First-principles data

crystal	symmetry	system	functional	remark	Monte Carlo electron mobility along the field [cm² V⁻¹ s⁻¹]
KInP	C2/m, monoclinic	bands: hse06, direction: fastest, kelvin: 300, field: 100, length: 50, screening: 0.078	ensemble Monte Carlo (on r2SCAN's valleys corrected by HSE06, with an input set by hand)	with an input chosen by hand, with couplings borrowed from higher states	160